First-principles data

crystal	symmetry	method	remark	formation energy [eV/atom]	lab value
NbCu$_{4}$ intermetallic	Pmma, no. 51	DFT-r2SCAN	-	0.00	-
Sn3Nb4O16	C2	DFT-HSE06	-	-2.25	-
Y$_{2}$CoIr$_{2}$Rh intermetallic	C2/m, no. 12	MACE-MPA-0 (machine-learned potential)	-	-0.67	-
Fe$_{3}$Ni intermetallic	Immm, no. 71	DFT-PBEsol	-	0.04	-
sodium thallium bromide NaTl$_{4}$Br$_{5}$	Immm, no. 71	r2SCAN+rVV10	-	-1.08	-
thallium copper niobium sulfide TlCu$_{2}$NbS$_{4}$	Ama2, no. 40	DFT-HSE06	-	-0.75	-
BaSrBiTaO6	Cm	r2SCAN+D3(BJ)	doubtful: it includes the strain energy of another functional's geometry	-2.81	-
potassium lithium tin arsenide KLiSnAs$_{2}$	C2/m, no. 12	r2SCAN+rVV10	-	-0.53	-
CoInTeO$_{6}$	P312, no. 149	r2SCAN+U	-	-1.45	-
HfTi2CrC4	C2/m	DFT-PBEsol	-	-0.61	-
Hf2TeS6	C2/m	r2SCAN+rVV10	-	-1.17	-
Hg$_{6}$Zn$_{3}$Cd$_{3}$Se$_{4}$Te$_{8}$	C2, no. 5	SOGGA	doubtful: it includes the strain energy of another functional's geometry	-0.27	-
chromium gallium carbide	C2/m, no. 12	PET-OMat-S (machine-learned potential)	-	-0.12	-
Mg2SnO4	Imma	SevenNet-l3i5 (machine-learned potential)	-	-2.20	-
cesium hydroxide	Cmc2$_{1}$, no. 36	DFT-r2SCAN	-	-1.41	CsOH (Cmcm): formation enthalpy = -406.5 kJ/mol (298 K)
Ba$_{3}$Zn$_{3}$Ga intermetallic	C2/m, no. 12	DFT-r2SCAN	-	-0.25	-